Calculated properties

## NbNiP2 [Pnma, no. 62]
DFT (r2SCAN) results
plasma frequency: 2.74 eV
rms Fermi velocity: 3.65 ×10⁵ m/s
resistivity times mean free path: 26.2 ×10⁻¹⁶ Ω m²
lowest plasma frequency: 2.42 eV
highest plasma frequency: 3.03 eV
resistivity times mean free path along best axis: 22.6 ×10⁻¹⁶ Ω m²

## Ti3Mo3Ga2 [Pmm2, no. 25]
DFT (r2SCAN) results
plasma frequency: 2.61 eV
rms Fermi velocity: 1.85 ×10⁵ m/s
resistivity times mean free path: 15.2 ×10⁻¹⁶ Ω m²
lowest plasma frequency: 2.27 eV
highest plasma frequency: 2.78 eV
resistivity times mean free path along best axis: 13.3 ×10⁻¹⁶ Ω m²

## LaNiAuSn2 [P4/nmm, no. 129]
DFT (r2SCAN) results
plasma frequency: 4.67 eV
rms Fermi velocity: 7.05 ×10⁵ m/s
resistivity times mean free path: 16.5 ×10⁻¹⁶ Ω m²
lowest plasma frequency: 3.85 eV
highest plasma frequency: 5.04 eV
resistivity times mean free path along best axis: 14.1 ×10⁻¹⁶ Ω m²

## calcium diazenide [I4/mmm, no. 139]
DFT (r2SCAN) results
plasma frequency: 1.04 eV
rms Fermi velocity: 2.44 ×10⁵ m/s
resistivity times mean free path: 127 ×10⁻¹⁶ Ω m²
lowest plasma frequency: 0.72 eV
highest plasma frequency: 1.49 eV
resistivity times mean free path along best axis: 77.0 ×10⁻¹⁶ Ω m²

## Sc4RhTe [Pnma, no. 62]
DFT (r2SCAN) results
plasma frequency: 1.68 eV
rms Fermi velocity: 1.83 ×10⁵ m/s
resistivity times mean free path: 35.4 ×10⁻¹⁶ Ω m²
lowest plasma frequency: 1.03 eV
highest plasma frequency: 2.51 eV
resistivity times mean free path along best axis: 17.1 ×10⁻¹⁶ Ω m²

## Ni8ZnSn2 [Immm, no. 71]
DFT (r2SCAN) results
plasma frequency: 4.01 eV
rms Fermi velocity: 2.94 ×10⁵ m/s
resistivity times mean free path: 11.7 ×10⁻¹⁶ Ω m²
lowest plasma frequency: 3.70 eV
highest plasma frequency: 4.25 eV
resistivity times mean free path along best axis: 11.3 ×10⁻¹⁶ Ω m²

## Zr5Pb3Sn [P63/mcm, no. 193]
DFT (r2SCAN) results
plasma frequency: 2.80 eV
rms Fermi velocity: 3.66 ×10⁵ m/s
resistivity times mean free path: 24.3 ×10⁻¹⁶ Ω m²
lowest plasma frequency: 2.27 eV
highest plasma frequency: 3.64 eV
resistivity times mean free path along best axis: 15.6 ×10⁻¹⁶ Ω m²

## MgPd4Pt [Cmmm, no. 65]
DFT (r2SCAN) results
plasma frequency: 4.44 eV
rms Fermi velocity: 3.25 ×10⁵ m/s
resistivity times mean free path: 10.4 ×10⁻¹⁶ Ω m²
lowest plasma frequency: 4.06 eV
highest plasma frequency: 4.67 eV
resistivity times mean free path along best axis: 9.39 ×10⁻¹⁶ Ω m²

## MgMnRh4Al2 [P4/mmm]
DFT (r2SCAN) results
plasma frequency: 4.15 eV
rms Fermi velocity: 4.81 ×10⁵ m/s
resistivity times mean free path: 14.6 ×10⁻¹⁶ Ω m²
lowest plasma frequency: 3.88 eV
highest plasma frequency: 4.28 eV
resistivity times mean free path along best axis: 13.8 ×10⁻¹⁶ Ω m²

## Ba2Pd12As7 [P-3, no. 147]
DFT (r2SCAN) results
plasma frequency: 2.72 eV
rms Fermi velocity: 2.91 ×10⁵ m/s
resistivity times mean free path: 20.9 ×10⁻¹⁶ Ω m²
lowest plasma frequency: 2.23 eV
highest plasma frequency: 3.50 eV
resistivity times mean free path along best axis: 13.5 ×10⁻¹⁶ Ω m²

## Mn2Sn [P63/mmc, no. 194]
DFT (r2SCAN) results
plasma frequency: 2.97 eV
rms Fermi velocity: 3.36 ×10⁵ m/s
resistivity times mean free path: 21.9 ×10⁻¹⁶ Ω m²
lowest plasma frequency: 2.85 eV
highest plasma frequency: 3.21 eV
resistivity times mean free path along best axis: 18.8 ×10⁻¹⁶ Ω m²

## LaPdAg2In4 [R-3m]
DFT (r2SCAN) results
plasma frequency: 4.69 eV
rms Fermi velocity: 6.70 ×10⁵ m/s
resistivity times mean free path: 15.8 ×10⁻¹⁶ Ω m²
lowest plasma frequency: 3.47 eV
highest plasma frequency: 5.19 eV
resistivity times mean free path along best axis: 13.1 ×10⁻¹⁶ Ω m²

## Pd8In2As [P4/mmm]
DFT (r2SCAN) results
plasma frequency: 3.91 eV
rms Fermi velocity: 6.09 ×10⁵ m/s
resistivity times mean free path: 21.5 ×10⁻¹⁶ Ω m²
lowest plasma frequency: 3.41 eV
highest plasma frequency: 4.13 eV
resistivity times mean free path along best axis: 19.6 ×10⁻¹⁶ Ω m²

## CaAg5Zn2 [Immm, no. 71]
DFT (r2SCAN) results
plasma frequency: 5.47 eV
rms Fermi velocity: 8.01 ×10⁵ m/s
resistivity times mean free path: 14.1 ×10⁻¹⁶ Ω m²
lowest plasma frequency: 5.33 eV
highest plasma frequency: 5.73 eV
resistivity times mean free path along best axis: 13.5 ×10⁻¹⁶ Ω m²

## Yb2Cu4As3 [P-62m, no. 189]
DFT (r2SCAN) results
plasma frequency: 1.82 eV
rms Fermi velocity: 2.25 ×10⁵ m/s
resistivity times mean free path: 35.8 ×10⁻¹⁶ Ω m²
lowest plasma frequency: 1.40 eV
highest plasma frequency: 2.46 eV
resistivity times mean free path along best axis: 21.1 ×10⁻¹⁶ Ω m²

## Ti8C3As2N3 [P-3m1, no. 164]
DFT (r2SCAN) results
plasma frequency: 2.67 eV
rms Fermi velocity: 2.85 ×10⁵ m/s
resistivity times mean free path: 21.1 ×10⁻¹⁶ Ω m²
lowest plasma frequency: 2.61 eV
highest plasma frequency: 2.70 eV
resistivity times mean free path along best axis: 19.9 ×10⁻¹⁶ Ω m²

## Ti5CoGa4 [P4/mmm, no. 123]
DFT (r2SCAN) results
plasma frequency: 3.41 eV
rms Fermi velocity: 3.27 ×10⁵ m/s
resistivity times mean free path: 14.8 ×10⁻¹⁶ Ω m²
lowest plasma frequency: 1.64 eV
highest plasma frequency: 4.01 eV
resistivity times mean free path along best axis: 10.8 ×10⁻¹⁶ Ω m²

## Y3AgZn [Cmcm]
DFT (r2SCAN) results
plasma frequency: 2.29 eV
rms Fermi velocity: 2.63 ×10⁵ m/s
resistivity times mean free path: 26.8 ×10⁻¹⁶ Ω m²
lowest plasma frequency: 1.74 eV
highest plasma frequency: 2.56 eV
resistivity times mean free path along best axis: 22.9 ×10⁻¹⁶ Ω m²

## NiZnGa4 [I4/mcm, no. 140]
DFT (r2SCAN) results
plasma frequency: 5.81 eV
rms Fermi velocity: 7.62 ×10⁵ m/s
resistivity times mean free path: 12.0 ×10⁻¹⁶ Ω m²
lowest plasma frequency: 5.00 eV
highest plasma frequency: 7.16 eV
resistivity times mean free path along best axis: 8.61 ×10⁻¹⁶ Ω m²

## RhTeS [P21/c]
DFT (r2SCAN) results
plasma frequency: 2.39 eV
rms Fermi velocity: 2.52 ×10⁵ m/s
resistivity times mean free path: 23.8 ×10⁻¹⁶ Ω m²
lowest plasma frequency: 2.28 eV
highest plasma frequency: 2.57 eV
resistivity times mean free path along best axis: 20.8 ×10⁻¹⁶ Ω m²

## SrPdPtAl2 [P4/nmm, no. 129]
DFT (r2SCAN) results
plasma frequency: 4.83 eV
rms Fermi velocity: 6.24 ×10⁵ m/s
resistivity times mean free path: 13.8 ×10⁻¹⁶ Ω m²
lowest plasma frequency: 3.47 eV
highest plasma frequency: 5.38 eV
resistivity times mean free path along best axis: 10.8 ×10⁻¹⁶ Ω m²

## La2Ag2Ga3 [C2/m, no. 12]
DFT (r2SCAN) results
plasma frequency: 3.30 eV
rms Fermi velocity: 3.98 ×10⁵ m/s
resistivity times mean free path: 19.7 ×10⁻¹⁶ Ω m²
lowest plasma frequency: 2.95 eV
highest plasma frequency: 3.64 eV
resistivity times mean free path along best axis: 16.2 ×10⁻¹⁶ Ω m²

## SrLa2Ag2 [Cmcm, no. 63]
DFT (r2SCAN) results
plasma frequency: 2.75 eV
rms Fermi velocity: 2.99 ×10⁵ m/s
resistivity times mean free path: 21.2 ×10⁻¹⁶ Ω m²
lowest plasma frequency: 1.97 eV
highest plasma frequency: 3.23 eV
resistivity times mean free path along best axis: 16.9 ×10⁻¹⁶ Ω m²

## Rh2ZrIn [I4/mmm, no. 139]
DFT (r2SCAN) results
plasma frequency: 4.50 eV
rms Fermi velocity: 6.69 ×10⁵ m/s
resistivity times mean free path: 16.4 ×10⁻¹⁶ Ω m²
lowest plasma frequency: 1.88 eV
highest plasma frequency: 7.34 eV
resistivity times mean free path along best axis: 6.36 ×10⁻¹⁶ Ω m²

## Cr2AsP [Pmmn, no. 59]
DFT (r2SCAN) results
plasma frequency: 2.16 eV
rms Fermi velocity: 2.66 ×10⁵ m/s
resistivity times mean free path: 34.1 ×10⁻¹⁶ Ω m²
lowest plasma frequency: 1.84 eV
highest plasma frequency: 2.62 eV
resistivity times mean free path along best axis: 23.2 ×10⁻¹⁶ Ω m²

## Ba2Pt4AuSn3 [P-4m2, no. 115]
DFT (r2SCAN) results
plasma frequency: 4.21 eV
rms Fermi velocity: 5.77 ×10⁵ m/s
resistivity times mean free path: 16.6 ×10⁻¹⁶ Ω m²
lowest plasma frequency: 2.60 eV
highest plasma frequency: 4.81 eV
resistivity times mean free path along best axis: 12.7 ×10⁻¹⁶ Ω m²

## Sr4Au2N [I4/mmm]
DFT (r2SCAN) results
plasma frequency: 2.69 eV
rms Fermi velocity: 4.39 ×10⁵ m/s
resistivity times mean free path: 32.6 ×10⁻¹⁶ Ω m²
lowest plasma frequency: 2.36 eV
highest plasma frequency: 2.84 eV
resistivity times mean free path along best axis: 31.3 ×10⁻¹⁶ Ω m²

## Fe4Ni7Pd [P-1]
DFT (r2SCAN) results
plasma frequency: 5.66 eV
rms Fermi velocity: 4.40 ×10⁵ m/s
resistivity times mean free path: 10.4 ×10⁻¹⁶ Ω m²
lowest plasma frequency: 5.43 eV
highest plasma frequency: 5.81 eV
resistivity times mean free path along best axis: 9.08 ×10⁻¹⁶ Ω m²

## Ba5Pt [Cm]
DFT (r2SCAN) results
plasma frequency: 0.90 eV
rms Fermi velocity: 1.56 ×10⁵ m/s
resistivity times mean free path: 109 ×10⁻¹⁶ Ω m²
lowest plasma frequency: 0.71 eV
highest plasma frequency: 1.05 eV
resistivity times mean free path along best axis: 86.8 ×10⁻¹⁶ Ω m²

## ScPd8Bi2 [Immm, no. 71]
DFT (r2SCAN) results
plasma frequency: 3.93 eV
rms Fermi velocity: 5.58 ×10⁵ m/s
resistivity times mean free path: 18.9 ×10⁻¹⁶ Ω m²
lowest plasma frequency: 3.06 eV
highest plasma frequency: 4.78 eV
resistivity times mean free path along best axis: 13.4 ×10⁻¹⁶ Ω m²

## BaIn2 [Imma, no. 74]
DFT (r2SCAN) results
plasma frequency: 2.17 eV
rms Fermi velocity: 5.48 ×10⁵ m/s
resistivity times mean free path: 61.1 ×10⁻¹⁶ Ω m²
lowest plasma frequency: 1.74 eV
highest plasma frequency: 2.66 eV
resistivity times mean free path along best axis: 43.0 ×10⁻¹⁶ Ω m²

## Cu2NiS3 [Imm2, no. 44]
DFT (r2SCAN) results
plasma frequency: 2.90 eV
rms Fermi velocity: 2.80 ×10⁵ m/s
resistivity times mean free path: 17.9 ×10⁻¹⁶ Ω m²
lowest plasma frequency: 2.44 eV
highest plasma frequency: 3.12 eV
resistivity times mean free path along best axis: 16.6 ×10⁻¹⁶ Ω m²